Simulation summary

Within a dielectric-dependent hybrid+SOC, PbTiO3/CaSnO3 on LaAl0.25Sc0.75O3(001) is found to have an Ev(PbTiO3) - Ev(CaSnO3) of 1.87 eV, a calculated Eg(PbTiO3) of 2.37 eV and a calculated Eg(CaSnO3) of 4.84 eV. the KxNa1−xTaO3 (x = 0.5)–LaAlxIn1−xO3 (x = 0.5) heterointerface on a (001) SrTiO3 substrate was studied in a dielectric-dependent hybrid+SOC, where its Ev(K0.5Na0.5TaO3) - Ev(LaAl0.5In0.5O3) equals -0.021 eV, its calculated Eg(K0.5Na0.5TaO3) equals 4.009 eV and its calculated Eg(LaAl0.5In0.5O3) equals 6.431 eV.